| Formula | Space group | Method | Result |
|---|---|---|---|
| monoclinic Cs2TlYCl6 | P2_1/c, #14 | r2SCAN+rVV10 | principal EFG component Vzz at the Y site 0.73 ×10²¹ V/m²; EFG asymmetry (Y) 0.57 |
| orthorhombic BaSi | Cmcm, #63 | r2SCAN | principal EFG component Vzz at the Ba site -2.68 ×10²¹ V/m²; EFG asymmetry (Ba) 0.64; Ba quadrupolar coupling constant CQ (absolute value) 15.3 MHz; highest-frequency Ba NQR line 8.14 MHz; principal EFG component Vzz at the Si site -3.14 ×10²¹ V/m²; EFG asymmetry (Si) 0.99 |